DFT results

r²SCAN+rVV10 predicts that a neutral missing Ge atom in hexagonal GeSb<sub>2</sub>Te<sub>4</sub> (Ge-rich growth conditions) has a ΔE<sub>f</sub> of -0.1 eV.

PET-OMat-S (machine-learned potential) predicts that Cd<sub>4</sub>SSe<sub>3</sub> [Amm2] has an enthalpy of formation of -0.6 eV/atom.

As measured, Ti (phase not stated) has a mean surface energy of 1.69 J/m² (solid-vapor, at the melting point). r²SCAN gives Ti (010) [Cmcm] (Ti termination above Ti and Ti) a γ<sub>surf</sub> of 2.2 J m⁻².

SevenNet-l3i5 (machine-learned potential) predicts that KDyO2 [R-3m] has a mean atomic volume of 16 Å³/atom.

r²SCAN+rVV10 gives C28H20Cl6FeN4 [P-1] a mean atoms-in-molecules (AIM) basin volume for N of 15.1 Å^3, a mean atoms-in-molecules (AIM) basin volume for H of 6.2 Å^3, a mean atoms-in-molecules (AIM) basin volume for Fe of 10.2 Å^3, a mean atoms-in-molecules (AIM) basin volume for C of 9.9 Å^3 and a mean atoms-in-molecules (AIM) basin volume for Cl of 30.6 Å^3.

Boltzmann equation in PET-MAD, on a structure that the potential relaxed and DFT didn't gives KZnInTe<sub>3</sub> [P4<sub>1</sub>2<sub>1</sub>2] (temperature: 300) a relative weight of the Wigner coherence term in κ<sub>lat</sub> at 300 K (BTE with an ML interatomic potential) of 20.93 %, a fraction of the scattering of heat-carrying phonons arising from four-phonon (4ph) processes at 300 K in a Boltzmann transport calculation with a machine learning interatomic potential (MLIP) of 11.0 %, a Λ at κ<sub>cum</sub>/κ<sub>L</sub> = 0.5 (MLP-based phonon BTE, 300 K) of 12.2 nm, an a-axis lattice thermal conductivity at 300 K (BTE, machine-learned potential) of 0.45 W m-1 K-1, a phononic thermal conductivity κ<sub>ph</sub> parallel to the crystallographic b axis at 300 K from the BTE with a machine learning potential (MLP) of 0.45 W m-1 K-1 and a c-axis κ<sub>lat</sub> at 300 K from Boltzmann transport with a machine-learned force field of 1.18 W m-1 K-1.

r²SCAN+rVV10 gives GST124(0001) on CaMg<sub>2</sub>Bi<sub>2</sub>(0001) a work of interfacial separation of 0.439 J m⁻², a smallest cross-interface atomic separation of 3.00 Å and an interface dipole barrier of 0.226 eV.

In the lab, NbO2 (I41/a) shows a band gap of 0.88 eV. revTPSS predicts that rutile NbO<sub>2</sub> has a calculated E<sub>gap</sub> of 0.0 eV.

r²SCAN predicts that Ca<sub>3</sub>Mg<sub>2</sub>Ag<sub>6</sub> [Im-3m] has an Ag 4d orbital occupancy per atom of 9.9 and an E<sub>F</sub>-referenced center of mass of the occupied Ag 4d partial DOS of -5.17 eV.

r²SCAN gives CaScZr<sub>2</sub>N<sub>4</sub> [Imma] a mean atomic volume of 12 Å³/atom.

r²SCAN predicts that Hf15SiO32 [P1] has a calculated E<sub>gap</sub> of 4.9 eV.

r²SCAN predicts that AgSbOS [P2<sub>1</sub>] has an effective mass of electrons of 0.51 mₑ.